Within DFT (r2SCAN), monoclinic Na2Cr2AsSe6 (C2/m, No. 12) is found to have a normalized first moment of the occupied Se 4p projected density of states about the VBM of -2.57 eV. Within r²SCAN+rVV10, tetragonal Cs3Sn2I2Br5 (I4/mmm, No. 139) is found to have a normalized first moment of the occupied I 5p projected density of states about the VBM of -2.46 eV, a number of electrons in occupied 4p states per Br atom of 5.5 and a normalized first moment of the occupied Br 4p projected density of states about the VBM of -3.53 eV. Within r²SCAN+rVV10, monoclinic Cs3PaCl7 (Cm, No. 8) is found to have a normalized first moment of the occupied Cl 3p projected density of states about the VBM of -3.73 eV.